First-principles data

tetragonal As3Ca2MgMn3O3Tb [P4/nmm] by DFT-r2SCAN => cell volume 431.1 Å³, number of atoms in the cell 26
monoclinic Cu2Ga2S5Zn [Cm] by DFT-PBEsol => cell volume 369.8 Å³, number of formula units Z 2
tetragonal ordered Si0.5Ge0.5C [P-4m2] by DFT-r2SCAN => cell volume 44.69 Å³, number of atoms in the cell 4
Li3Lu [P63/mmc] by DFT-r2SCAN => cell volume (Z = 2) 180.5 Å³, volume per atom 22.56 Å³
tetragonal CaLa2Pd3 [P4/mmm] by PET-OMat-S (machine-learned potential) => cell volume 145.6 Å³, number of formula units Z 1
rhombohedral HfNi [R-3m] by mBEEF => cell volume (hexagonal axes, 6 atoms) 98.77 Å³
trigonal Mn3O9Sr4 [P321] by r2SCAN+U => cell volume 626.9 Å³, number of formula units Z 3
monoclinic CFe2Si2Y2 [C2/m] by mBEEF => cell volume (14 atoms) 212.4 Å³, volume per atom 15.17 Å³
tetragonal Ag2Br3Na [I4/mmm] by r2SCAN+rVV10 => cell volume 289.3 Å³, number of atoms in the cell 12, volume per atom 24.11 Å³
triclinic LaLu5O12W [P1] by PET-OMAD-S (machine-learned potential) => cell volume (Z = 1) 256.8 Å³
monoclinic Co2Ni5Pd2 [C2/m] by EAM (force field) => cell volume (Z = 2) 215.3 Å³
orthorhombic CoFeMnNi5 [Pmm2] by PET-OMat-S (machine-learned potential) => cell volume 89.06 Å³, number of formula units Z 1, volume per atom 11.13 Å³